First-principles data

* PtSe2Br6 in P-1, no. 2: r²SCAN+rVV10 Se–Br nearest-neighbor distance 2.34 Å, Pt–Se nearest-neighbor distance 2.39 Å, Pt–Br nearest-neighbor distance 2.45 Å
* Cs2YPaS4 in P2/m: r²SCAN+rVV10 free-carrier plasma frequency 0.84 eV, RMS Fermi velocity 1.15 ×10⁵ m/s, product of resistivity and mean free path 113 ×10⁻¹⁶ Ω m², min. plasma freq. 0.44 eV, largest principal value of ω_p 1.08 eV, ρ_0λ along the best axis 75.6 ×10⁻¹⁶ Ω m²
* Nb7Fe6 mu phase, (10-11) slab, 4.2 Å slab: MACE-MPA-0 (machine-learned potential) surface energy γ 2.46 J m⁻²
* CaGeO3 in I41/a, Ge on Ca's site, site 8c at 0 0 0, in the growth that favours it most: r²SCAN with HSE06 band edges E_form at the VBM (q = +2) -5.78 eV, E_form at the VBM (q = 0) 1.56 eV
* Rh(111)/rutile-structured MgF2(101) stack: r²SCAN+rVV10 interfacial spacing d 2.36 Å
* LiCa2RuO6 in P2_1/c, no. 14, neutral Ru on the Li site, 40-atom host supercell: PBEsol (remark: doubtful) density of states N(E) averaged over approximately E_F ± 0.4 eV 0.413 states/eV per atom, spin polarisation near the Fermi level 50.60 %, total magnetization of the cell 4.992 μ_B, largest atomic spin magnetic moment 1.218 μ_B
* SnGe6Se8 in R-3, no. 148: r²SCAN+rVV10 effective mass of electrons 0.71 mₑ
* C10H12N4O2SZn in P-1, no. 2: r²SCAN+rVV10 hole band mass in a direction inclined at 6° to [100] 6.0 mₑ, hole mass 12° off the ab-plane normal 17 mₑ, hole mass m_h at 16° off the b-axis 43 mₑ
* MAX-phase Ti2GaN(0001)/TiSi2(010) [Cmcm] stack: r²SCAN+rVV10 work of separation 5.24 J m⁻², minimum distance across the interface d_min 2.56 Å, contact potential V_c -0.45 eV
* LaAu2In2 in P4/nmm, no. 129: r2SCAN mass per unit volume 10.5 g/cc
* Ca3Ir2Sn4 in C2/m, no. 12: r2SCAN mean Bader basin volume V_Bader of Ca 14.8 Å^3, mean Bader basin volume V_Bader of Ir 30.6 Å^3, mean Bader basin volume V_Bader of Sn 29.8 Å^3
* Fr2NaTlF6 in Fm-3m, no. 225, neutral Tl vacancy defect, 40-atom host supercell: r2SCAN (remark: doubtful: the cell's symmetry or starting geometry may have kept it from a lower structure) largest atomic spin magnetic moment 0.354 μ_B
* BaSrCa2As2O in I4mm, no. 107: HSE06 calculated E_g (direct) 1.469 eV
* Y5Ni3 in P63/mcm: r2SCAN perceptual lightness L* 78, redness (a*) 2, yellowness (b*) -3, CIE 1976 a,b chroma 4
* Hg3Se2Cl2 in I2_13, no. 199, Hg on the Se site: r²SCAN+rVV10 with HSE06 band edges zero-phonon energy for electron capture at a centre of charge +1 1.46 eV, E_rel (e⁻ capture at q = +1) 0.88 eV, average vibrational quantum for electron capture by a centre of charge +1 10 meV, classical NMP barrier (e⁻ capture, initial charge state +1) 0.09 eV, PL band maximum ħω_max for radiative capture of a CBM electron in charge state +1 0.57 eV, 300 K emission peak width (FWHM) for capture of a CBM electron by the +1 charge state 0.51 eV
* amorphous Al67Si33 oxide: r²SCAN+rVV10 (remark: a learned potential made the glass) 300 K min. thermal conductivity (Cahill-Pohl) 1.3 W m-1 K-1, Cahill–Pohl κ_min in the high-temperature limit 1.6 W m-1 K-1, v_L 7.08 km s⁻¹, transverse speed of sound 3.99 km s⁻¹
* SrCo(PO4)2 in P-1, no. 2: r²SCAN+U 3d orbital population per Co atom (occupied states) 6.8, occupied Co 3d band center relative to the valence band maximum -4.74 eV, 3p orbital population per P atom (occupied states) 1.0, occupied P 3p band center relative to the valence band maximum -4.86 eV, 2p orbital population per O atom (occupied states) 5.0, occupied O 2p band center relative to the valence band maximum -2.79 eV
* NiNF in P-3m1, no. 164: r²SCAN+rVV10 and HSE06 max. polar LO freq. 511 cm^-1
* AgNi5 in Pmmm, on the lattice of AgCu5: MACE-MPA-0 (machine-learned potential) lowest zone-center optical phonon frequency (negative if imaginary) 80.09 cm^-1
* Fe5Al in P4/mmm, no. 123: r2SCAN mass per unit volume 7.05 g/cc
* BaHfBi2 in R-3m: r²SCAN+rVV10 perceptual lightness L* 68, redness (a*) 4, yellowness (b*) -3, CIE 1976 a,b chroma 5
* Tb2Cu(SO4)2(OH)4 in P21/c: r²SCAN+U (remark: 4f levels left out) distance to the convex hull 0.0 meV atom⁻¹, mass per unit volume 4.80 g/cc, total moment (4f moments not included) 0.00 μB per formula unit
* CuZnIn2 in Amm2, no. 38: r2SCAN DOS at E_F 0.29 per eV per atom
* ordered KTe0.5S1.5 in P2_1/c, no. 14: r²SCAN+rVV10 shifted to the HSE06 gap refractive index extrapolated to infinite wavelength 2.07, ε_∞ 4.27, real refractive index (589 nm) 2.18, birefringence in the long-wavelength limit 0.149, refractive-index anisotropy at 589 nm 0.179, Abbe value 11